[r2SCAN+U] LaBi3Cr4O12 (space group Pm): VB1–VB2 splitting in the spin channel of the VBM = 0.11 eV
[DFT (r2SCAN)] ScHf2As3 (space group C2/m): DOS(EF) (with SOC) = 0.33 per eV per atom
[DFT (r2SCAN)] Sc6Sn2As (space group P-62m): minimum scandium–arsenic bond distance d_min = 2.75 Å, minimum scandium–tin bond distance d_min = 2.94 Å
[DFT-PBEsol] Cd2HgZnS4 (space group R3m): directionally averaged hole effective mass (harmonic mean) = 0.221 m_0, VRH shear modulus G = 19.26 GPa, Hill-averaged Young's modulus = 52.49 GPa, elastic modulus C11 = 91.53 GPa, elastic modulus C12 = 47.69 GPa
[DFT (r2SCAN)] Pt3Cu3In2 (space group Pmmm): elastic tensor component C44 = 69.3 GPa, elastic tensor component C55 = 71.0 GPa, elastic tensor component C66 = 90.4 GPa
[r2SCAN+rVV10 shifted to the HSE06 gap] LiAl(NH2)4 (space group P21/c): refractive index in the long-wavelength limit = 1.58, optical permittivity ε_opt = 2.50, RI at 589 nm = 1.60, birefringence in the long-wavelength limit = 0.019, birefringence at 589 nm = 0.023, reciprocal dispersive power = 48
[DFT (r2SCAN)] FeCoNi3 (space group Cmcm): logarithmic volume derivative of the magnetic moment = 0.41, bulk modulus (K) = 214 GPa
[PET-MAD-S 1.6 (machine-learned potential)] Ti2WC2Si (space group P-6m2): bulk modulus B0 = 201 GPa